Calculated properties

Q: What does DFT-PBEsol give for Ag2SiTe3 (P21/c)?
A: The cell volume V (Z = 4) is 668.8 Å³.

Task: estimate the DFT (r2SCAN) result for AgBa2ReO6 (Fm-3m).
Answer: cell volume (40 atoms) 603.2 Å³

Task: estimate the EAM (force field) result for Fe6PdPt3Ni4 (P1).
Answer: unit-cell volume 167.0 Å³ and number of formula units Z 1

Task: estimate the DFT (r2SCAN) result for HgWTi2 (P4/mmm).
Answer: volume of the unit cell 68.52 Å³ and number of formula units Z 1

Task: estimate the DFT (r2SCAN) result for AlPdNi (P4/nmm).
Answer: unit-cell volume 79.08 Å³ and number of atoms in the cell 6

Q: What does DFT (r2SCAN) give for Sn6AuPd8 (R-3)?
A: The unit cell volume (hexagonal axes) is 868.9 Å³ and the number of formula units Z is 3.

Q: What does vdW-DF give for AuLa3N3 (P4/mmm)?
A: The unit-cell volume is 136.1 Å³ and the number of atoms in the cell is 7.

Q: What does hybrid DFT (HSE06) give for LuNbO4 (lutetium niobate) (Pban)?
A: The unit cell volume is 140.6 Å³, the number of atoms in the cell is 12 and the volume per atom is 11.72 Å³.

Q: What does DFT (r2SCAN) give for MnThLiGe2 (P4_2/mmc)?
A: The unit cell volume (Z = 2) is 188.5 Å³.

Task: estimate the BEEF-vdW result for PtAl6 (C2/m).
Answer: unit cell volume 221.0 Å³ and number of atoms in the cell 14

Task: estimate the r2SCAN+D3(BJ) result for YB12 (yttrium dodecaboride) (Fm-3m).
Answer: conventional cell volume 416.0 Å³ and number of formula units Z 4

Q: What does vdW-DF-C09 give for AlZrHf2C4 (Pmmm)?
A: The cell volume V (8 atoms) is 96.00 Å³.

Task: estimate the r2SCAN+rVV10 result for C15H15CuNO5 (P21).
Answer: conventional cell volume 674.1 Å³, number of atoms in the cell 74 and volume per atom 9.110 Å³

Task: estimate the DFT (r2SCAN) result for CsSrI3 (cesium strontium iodide) (Cmcm).
Answer: unit cell volume 970.6 Å³ and number of atoms in the cell 20

Q: What does SCAN give for Mg3PbSe4 (Pm-3m)?
A: The conventional cell volume (Z = 1) is 185.1 Å³.

Task: estimate the WC result for TiNbSi2As2 (P4mm).
Answer: cell volume V 94.10 Å³ and number of atoms in the cell 6

Q: What does DFT (r2SCAN) give for ScLiC2 (Immm)?
A: The conventional cell volume (Z = 4) is 183.4 Å³.

Q: What does AM05 give for NaTl-type lithium aluminide?
A: The cell volume (Z = 8) is 253.4 Å³.

Q: What does DFT (r2SCAN) give for ZnYPO (R-3m)?
A: The conventional cell volume (hexagonal axes) is 394.0 Å³ and the number of formula units Z is 6.

Task: estimate the DFT-PBE result for ZnAl2Se4 (zinc aluminum selenide) (I-4).
Answer: unit cell volume 347.9 Å³, number of formula units Z 2 and volume per atom 24.85 Å³

Task: estimate the SevenNet-l3i5 (machine-learned potential) result for Ni3Cu3Se5S (P3m1).
Answer: unit cell volume (Z = 1) 221.6 Å³

Task: estimate the DFT-PBEsol result for AlZnNO (Pmc2_1).
Answer: unit cell volume (Z = 2) 88.46 Å³

Q: What does PBE+D3(BJ) give for W4As3Te2Br3 (Pm)?
A: The cell volume is 261.2 Å³ and the number of atoms in the cell is 12.

Task: estimate the DFT (r2SCAN) result for ε-SnAg3.
Answer: cell volume V 150.8 Å³, number of atoms in the cell 8 and volume per atom 18.85 Å³